DFT results

AgSnP2Se6 (C2); r2SCAN+rVV10; elastic constant C11 67.8 GPa; elastic constant C12 29.7 GPa; elastic constant C13 8.5 GPa; elastic constant C22 68.3 GPa; elastic constant C23 9.7 GPa; elastic constant C33 34.7 GPa
La3MnBi5 (P6_3/mcm); r2SCAN+rVV10; elastic constant C11 86.5 GPa; elastic constant C12 47.3 GPa; elastic constant C13 35.5 GPa; elastic constant C33 94.9 GPa; elastic constant C44 16.0 GPa
La3Te4 (I-43d); r2SCAN+rVV10; elastic constant C11 97.6 GPa; elastic constant C12 37.0 GPa; elastic constant C44 22.2 GPa
LuFe6Ga6 (Immm); r²SCAN; elastic constant C44 50.5 GPa; elastic constant C55 78.9 GPa; elastic constant C66 56.3 GPa
ordered PdSe0.5S0.5 (P-4m2); r²SCAN; elastic constant C11 137 GPa; elastic constant C12 45.7 GPa; elastic constant C13 93.9 GPa; elastic constant C33 222 GPa; elastic constant C44 9.4 GPa; elastic constant C66 5.9 GPa
lomonosovite (Na5Ti2Si2O9(PO4)); r²SCAN; elastic constant C11 197 GPa; elastic constant C12 73.9 GPa; elastic constant C13 40.6 GPa; elastic constant C22 188 GPa; elastic constant C23 64.3 GPa; elastic constant C33 130 GPa
TlHfPS5 (P-1); r2SCAN+rVV10; elastic constant C44 9.1 GPa; elastic constant C55 8.7 GPa; elastic constant C66 8.2 GPa; elastic constant C14 4.6 GPa; elastic constant C15 1.0 GPa; elastic constant C16 2.7 GPa
TiW8 (I4/mmm); r²SCAN; elastic constant C11 505 GPa; elastic constant C12 189 GPa; elastic constant C13 184 GPa; elastic constant C33 519 GPa; elastic constant C44 134 GPa; elastic constant C66 134 GPa